DFT results

| Compound | Symmetry | Theory | Remark | Result |
|---|---|---|---|---|
| Rb3AuCl2 | Immm | PET-OMAD-S (machine-learned potential) | - | cell volume V 442.9 Å³; number of atoms in the cell 12 |
| Sn6SSe2Te3 | C2 | PET-OMAD-S (machine-learned potential) | - | cell volume V (Z = 2) 678.9 Å³ |
| PbGeO4 | P2/c | r2SCAN meta-GGA | - | cell volume V 135.6 Å³; number of atoms in the cell 12 |
| MgS | F-43m | WC | - | cell volume V 185.7 Å³; number of formula units Z 4 |
| Sr2CdO2Br2 | C2/m | MACE-MPA-0 (machine-learned potential) | - | cell volume V 337.5 Å³; number of atoms in the cell 14 |
| HgBiO2 | P4mm | PET-MAD-S 1.6 (machine-learned potential) | - | cell volume V (Z = 1) 74.14 Å³ |
| B2InP2As | Pmm2 | PET-OMat-S (machine-learned potential) | - | cell volume V 197.9 Å³; number of atoms in the cell 12 |
| CuFeRh2O5 | P6_3/mmc | r2SCAN+U+rVV10 | - | cell volume V (18 atoms) 202.1 Å³; volume per atom 11.23 Å³ |
| Nb3Sb | Pm-3n | rev-vdW-DF2 | - | cell volume V 146.3 Å³; number of formula units Z 2 |
| SiTe2 (silicon ditelluride) | I4/mcm | HSE06+D3 | - | cell volume V 469.7 Å³; number of formula units Z 4 |
| Sr2Pt3AuSi4 | P-4m2 | r2SCAN meta-GGA | - | cell volume V 186.7 Å³; number of formula units Z 1; volume per atom 18.67 Å³ |
| SiS (silicon monosulfide) | Cmc2_1 | DFT-LDA | - | cell volume V (8 atoms) 167.8 Å³ |
| TlSbO3 | R-3 | DFT-LDA | doubtful: it relaxed to a cell whose proportions differ from the given one's by over 8% | cell volume V (hexagonal axes) 499.9 Å³; number of formula units Z 6 |
| Sb(TeO3)Cl | R32 | r2SCAN meta-GGA | - | cell volume V (hexagonal axes, Z = 6) 755.6 Å³ |
| Gd2Ru3Ge5 | Ibam | r2SCAN meta-GGA | - | cell volume V (Z = 4) 708.0 Å³; volume per atom 17.70 Å³ |
| rutile tin dioxide | - | DFT (PBEsol) | - | cell volume V 73.29 Å³; number of formula units Z 2 |
| rhombohedral graphite (carbon) | R-3m | GFN1-xTB (tight binding) | - | cell volume V (hexagonal axes) 51.26 Å³; number of atoms in the cell 6 |
| Cs2CaSn4 | C2/c | r2SCAN meta-GGA | - | cell volume V 1232 Å³; number of atoms in the cell 28; volume per atom 44.00 Å³ |
| Pd4AuCu | P4/mmm | r2SCAN meta-GGA | - | cell volume V (6 atoms) 88.70 Å³ |
| GePH | P2_13 | r2SCAN meta-GGA | - | cell volume V (Z = 4) 202.3 Å³; volume per atom 16.86 Å³ |
| Cd7S6Cl2 | P-4m2 | r2SCAN+rVV10 | - | cell volume V (Z = 1) 382.2 Å³ |
| CHf2O6 | C222 | DFT (PBEsol) | - | cell volume V (Z = 2) 314.8 Å³ |
| wurtzite InN | P63mc | r2SCAN meta-GGA | - | cell volume V 62.56 Å³; number of atoms in the cell 4 |
| Hf6RuIn2 | P-62m | r2SCAN meta-GGA | - | cell volume V (Z = 1) 191.1 Å³ |
| Be3Te8SeO16F12 | Pm | HSE06+D3 | - | cell volume V 568.8 Å³; number of formula units Z 1 |
| MnCu15Au4 | P4/mmm | r2SCAN meta-GGA | - | cell volume V (Z = 1) 257.6 Å³ |
| GeBi4STe6 | P-3m1 | r2SCAN+rVV10 | - | cell volume V 387.3 Å³; number of atoms in the cell 12 |
| fcc nickel | - | DFT (PBE) | - | cell volume V 43.56 Å³; number of atoms in the cell 4 |
| Rb3Bi3ZrS8 | R-3m | r2SCAN+rVV10 | - | cell volume V (hexagonal axes, Z = 3) 1310 Å³ |
| V4MoAl | P4/mmm | HSE06 hybrid DFT | - | cell volume V 82.31 Å³; number of atoms in the cell 6 |
| hexagonal gadolinium oxide | P-3m1 | DFT (PBEsol) | - | cell volume V 69.40 Å³; number of formula units Z 1; volume per atom 13.88 Å³ |
| WO3 | R-3c | DFT (PBEsol) | doubtful: two programs disagree under PBEsol | cell volume V (hexagonal axes) 324.3 Å³; number of atoms in the cell 24 |